Computed values

When melt-quenched amorphous titanium niobium oxide (Ti0.89Nb0.11O2.055) is calculated with r²SCAN+rVV10 (remark: a learned potential made the glass), the harmonic heat capacity at 500 K is 0.780 J g⁻¹ K⁻¹ and the harmonic heat capacity at 600 K is 0.810 J g⁻¹ K⁻¹.
When melt-quenched amorphous Se-As-S (26 at.% As and 5 at.% S, balance Se) is calculated with r²SCAN+rVV10 (remark: a learned potential made the glass), the harmonic heat capacity at 100 K is 0.231 J g⁻¹ K⁻¹, the harmonic heat capacity at 150 K is 0.273 J g⁻¹ K⁻¹, the harmonic heat capacity at 200 K is 0.295 J g⁻¹ K⁻¹, the harmonic heat capacity at 250 K is 0.306 J g⁻¹ K⁻¹, the harmonic heat capacity at room temperature is 0.313 J g⁻¹ K⁻¹ and the harmonic heat capacity at 400 K is 0.320 J g⁻¹ K⁻¹.
When melt-quenched amorphous SiS is calculated with r²SCAN+rVV10 (remark: a learned potential made the glass), the harmonic heat capacity at 500 K is 0.767 J g⁻¹ K⁻¹ and the harmonic heat capacity at 600 K is 0.785 J g⁻¹ K⁻¹.
We ran r²SCAN+rVV10 on melt-quenched amorphous zirconium aluminum hafnium oxide (Al/(Zr+Al+Hf) = 0.32, Hf/(Zr+Al+Hf) = 0.2) (remark: a learned potential made the glass) and found that its harmonic heat capacity at 100 K is 0.159 J g⁻¹ K⁻¹, its harmonic heat capacity at 150 K is 0.255 J g⁻¹ K⁻¹, its harmonic heat capacity at 200 K is 0.333 J g⁻¹ K⁻¹, its harmonic heat capacity at 250 K is 0.393 J g⁻¹ K⁻¹, its harmonic heat capacity at room temperature is 0.438 J g⁻¹ K⁻¹ and its harmonic heat capacity at 400 K is 0.496 J g⁻¹ K⁻¹.